Simulation summary

Rb2CdF4 (space group I4/mmm, No. 139) by PBEsol+D3 → cell volume (14 atoms) 267.8 Å³
ZrSi2C3 (space group Imm2) by SCAN+rVV10 → conventional cell volume (12 atoms) 144.8 Å³
GeSc2Se2Te2 (space group I-4m2) by r²SCAN → conventional cell volume 366.9 Å³, number of atoms in the cell 14, volume per atom 26.21 Å³
Hf2Zr3N5 (space group R-3m) by PET-OMat-S (machine-learned potential) → volume of the conventional unit cell (hexagonal axes, 30 atoms) 358.6 Å³
3C-silicon carbide by r²SCAN → cell volume (Z = 4) 82.61 Å³
AgBiI4 (space group P2/m) by r2SCAN+rVV10 → unit-cell volume 224.8 Å³, number of formula units Z 1, volume per atom 37.47 Å³
Ta2SiO6 (space group P4_2/mnm, No. 136) by r²SCAN → unit cell volume (18 atoms) 185.2 Å³, volume per atom 10.29 Å³
Mg5STe4 (space group I-4, No. 82) by PBEsol+D3(BJ) → cell volume 594.5 Å³, number of formula units Z 2
TlAlTe2 (space group P2_1/c, No. 14) by r2SCAN+rVV10 → volume of the conventional unit cell 518.2 Å³, number of formula units Z 4
Be4HgPo4Te (space group I-4) by r²SCAN → unit cell volume 538.0 Å³, number of atoms in the cell 20
CaH4Se2Br2 (space group C2/m, No. 12) by PBEsol → volume of the unit cell (Z = 2) 394.0 Å³, volume per atom 21.89 Å³
FeNi6 (space group R-3, No. 148) by SevenNet-0 (machine-learned potential) → unit cell volume (hexagonal axes) 227.6 Å³, number of formula units Z 3
CdTaNi2 (space group P4/mmm, No. 123) by r²SCAN → cell volume V (4 atoms) 59.48 Å³
Pd4Ag2AlZn (space group P4/mmm, No. 123) by PET-MAD-S 1.6 (machine-learned potential) → unit cell volume (8 atoms) 120.7 Å³
Sr5EuMg2Ag4 (space group I4/mmm) by HSE06 → unit cell volume 788.5 Å³, number of formula units Z 2
Ti6CoS2 (space group P-62m, No. 189) by PBEsol → unit cell volume 125.8 Å³, number of atoms in the cell 9, volume per atom 13.98 Å³
HfTiIr2Ni4Ge4 (space group I4mm, No. 107) by HSE06 → cell volume V 331.6 Å³, number of formula units Z 2, volume per atom 13.82 Å³
ScLiO2 (space group P6_3/mmc, No. 194) by PBEsol → unit-cell volume 98.59 Å³, number of formula units Z 2
antimony (space group Fm-3m, No. 225) by PBEsol → cell volume 104.2 Å³, number of atoms in the cell 4
Pb5TaSb3O15 (space group P3m1, No. 156) by r²SCAN → volume of the unit cell 323.9 Å³, number of formula units Z 1
Cu3S2 (space group R32, No. 155) by LDA → unit cell volume (hexagonal axes) 212.5 Å³, number of atoms in the cell 15
rhombohedral BTO (space group R3m, No. 160) by r2SCAN+rVV10 → unit cell volume (hexagonal axes) 192.6 Å³, number of atoms in the cell 15
TaIr2Co (space group Ama2, No. 40) by SevenNet-0 (machine-learned potential) → volume of the conventional unit cell (16 atoms) 229.1 Å³
MgCd2Te3 (space group Cmc21) by MACE-MPA-0 (machine-learned potential) → volume of the conventional unit cell (24 atoms) 868.0 Å³